Calculated properties

Crystal; Space group; System; Method; Remark; Surface energy [J/m2]
BaMg3O4; Pm-3m; (211) surface; DFT-r2SCAN; perhaps lowered by a distortion; 0.24
CaFeAl4; Pmma; (1 0 2) facet; DFT-r2SCAN; -; 1.23
Ga2Al3O8; C2/m; (1 0 0) facet, 13.5-Å-thick slab; OFR2; doubtful: it includes the strain energy of another functional's geometry; 1.14
BeSiAsP; Cc; (010) surface; r²SCAN+rVV10; -; 1.24
Ca4GaNbO8; P21/c; (10-1) surface, ending in Ca over O; DFT-r2SCAN; -; 0.96
SrSiAs2; I-42d; (211) surface; r²SCAN+rVV10; -; 0.83
VW; Cmmm; (100) surface, 7.7 Å film; r²SCAN+D3(BJ)-ATM; doubtful: it includes the strain energy of another functional's geometry; 3.81
Pd3Cu3Zn2Al4; P-3m1; (01-14) facet; DFT-r2SCAN; -; 1.33
Sr2ZnSbN; P21/m; (10-1) surface, ending in Sb over Sr; r²SCAN+rVV10; -; 0.83
manganese bismuth telluride; R-3m; (0001) facet, outermost layer Te, subsurface Bi; r²SCAN+rVV10; -; 0.15
NaAgN2O4; Fdd2; (1 0 0) facet, 9.6-Å-thick slab; BLYP; doubtful: it includes the strain energy of another functional's geometry; 0.10
Ag2NiRhF8; P2/m; (0 0 1) facet, outermost layer half a layer of Ag, subsurface 2 F; DFT-r2SCAN; -; 0.54
Cr2Se2IBr; P3m1; (0001) facet; r²SCAN+rVV10; -; 0.13
Ba2HfTiO6; P4mm; (1 0 0) facet; DFT-r2SCAN; -; 1.38
La6AgIn5; Cmmm; (0 1 0) facet, 8.2-Å-thick slab; optPBE-vdW; doubtful: it includes the strain energy of another functional's geometry; 0.84
Li2CaI4; C2/m; (110) surface, 4.3 Å film; DFT-r2SCAN; -; 0.19
β-lithium metagallate; -; (1 1 0) facet; r²SCAN+rVV10; may be polar; 1.72
Zn2SnGeAs4; I-4; (1 3 2) facet; DFT-r2SCAN; -; 0.80
MnFe6Al; Cmmm; (1 1 2) facet; DFT-r2SCAN; -; 2.55
YbPo; Fm-3m; (1 1 1) facet, outermost layer half a layer of Yb, subsurface Po; r²SCAN+rVV10; -; 1.01
ZnGeSb2; P21/c; (0 1 0) facet; r²SCAN+rVV10; -; 0.41
Y3InTe2; Immm; (1 0 3) facet; r²SCAN+rVV10; -; 0.76
TlCuTe; P21/m; (102) surface; r²SCAN+rVV10; -; 0.31
Sb4(BO4)(PO4)3; Cm; (0 0 1) facet; r²SCAN+rVV10; perhaps lowered by a distortion; 0.45
ThRu; Pm-3m; (1 1 0) facet; DFT-r2SCAN; -; 1.06
Mn2CoAl; P42/mnm; (100) surface; DFT-r2SCAN; -; 1.99
SrPd2InSi; P4/nmm; (1 0 0) facet, 8.7-Å-thick slab; DFT-PBEsol; -; 1.00
dilead trioxide; P21/c; (1 0 0) facet, outermost layer Pb, subsurface O and O; DFT-r2SCAN; -; 0.42
RhAu3Cu4; C2/m; (1 0 0) facet, 6.0-Å-thick slab; DFT-PBEsol; -; 1.72
HgF2; Fm-3m; (331) surface, ending in F over Hg; DFT-r2SCAN; -; 0.47
mercuric bromoiodide; Cmc21; (1 0 1) facet; r²SCAN+rVV10; -; 0.17
ScCo2Si2; I4/mmm; (001) surface, ending in half a plane of Sc over Si; DFT-r2SCAN; -; 1.95